Simulation summary

crystal	space group	theory	result
ScZrTe4	P2/m	r²SCAN+rVV10	cell volume 183.3 Å³; number of atoms in the cell 6
YCoBN	P4/nmm	GGA-PBEsol	unit cell volume 87.94 Å³; number of formula units Z 2
rutile TiO2	P4_2/mnm	GGA-PBE	unit cell volume (6 atoms) 64.18 Å³
ScMgAg2	Fm-3m	r²SCAN	unit cell volume (16 atoms) 302.2 Å³
V2MoO4	P4122	r²SCAN+U	cell volume 323.1 Å³; number of formula units Z 4
CdSn2Se2Te	I4/mmm	LDA	unit cell volume 316.9 Å³; number of atoms in the cell 12
Hf3S5Se	Cm	r²SCAN+D3(BJ)	cell volume (18 atoms) 409.2 Å³
Ga4SeS3	R3m	r²SCAN+rVV10	conventional cell volume (hexagonal axes, 24 atoms) 536.4 Å³
Cu5Ta4O12	C2/m	r²SCAN	cell volume V (42 atoms) 566.2 Å³; volume per atom 13.48 Å³
Fe2In2Cr7S16	Pm	r²SCAN	cell volume 517.6 Å³; number of formula units Z 1
CsAu2	Pmma	r²SCAN+rVV10	unit cell volume (Z = 4) 404.3 Å³; volume per atom 33.69 Å³
WRe2O9	P4/mmm	GGA-PBEsol	cell volume 162.1 Å³; number of formula units Z 1; volume per atom 13.51 Å³